First-principles data

r2SCAN meta-GGA run on ZrIrPdGa in F-43m, cubic finished: average Zr Bader charge = 1.77 e, average Ir Bader charge = -1.49 e, average Pd Bader charge = -0.68 e, average Ga Bader charge = 0.40 e
r2SCAN meta-GGA run on disilicon dinitride oxide in Cmc21, orthorhombic finished: largest linear electro-optic coefficient = 0.54 pm/V, max. electro-optic FOM (n³r) = 3.17 pm/V, maximum n³r/ε with ε along the applied field = 0.50 pm/V
r2SCAN meta-GGA run on double perovskite Ba2YSbO6 in Fm-3m, Er substituting for Y, 1 in 4 finished: substitutional energy = 0.81 eV
r²SCAN+rVV10 run on Mg2SBr2 in R-3m, rhombohedral finished: magnitude of e²qQ/h at the S site = 2.28 MHz, highest S NQR frequency = 1.14 MHz, V_zz(Br) = -0.63 ×10²¹ V/m², asymmetry parameter η of the Br EFG tensor = 0.00, magnitude of e²qQ/h at the Br site = 4.72 MHz, highest Br NQR frequency = 2.36 MHz
r2SCAN meta-GGA run on FeIr2 in P-3m1, trigonal finished: net magnetic moment μ = 0.00 μ_B/atom
r2SCAN meta-GGA run on Cs2B2S3O13 in P21/c finished: energy above the convex hull = 0.0 meV per atom, cohesive energy = 4.89 eV/atom, ρ = 3.25 g/cc
HSE06 hybrid DFT run on As_Si at the PdSi(001)/Si(111) interface, 1.3×10¹⁴ cm⁻² (remark: the reference site may not be converged; an idealized interface; the same calculation in r2SCAN failed its lab check) finished: interfacial segregation energy (Si bulk reference) = -0.64 eV, E_seg (relative to bulk PdSi) = -0.72 eV, relative solute energy in bulk PdSi (solute in bulk Si taken as zero) = 0.08 eV
r2SCAN meta-GGA run on PbEuTeO6 in P312 finished: net magnetic moment μ = 0.00 μ_B/atom